Compound & Space group & Theory & Result \\
\hline
Fe$_2$PtPd$_4$Ni$_5$ & Pm & EAM (force field) & unit cell volume 152.6 Å³; number of atoms in the cell 12 \\
HfTi$_5$C$_4$ & P3m1 & r2SCAN & volume of the conventional unit cell 127.7 Å³; number of formula units Z 1 \\